BaN2 in C2/c
functional: HISS+SOC
unit-cell volume (12 atoms): 220.5 Å³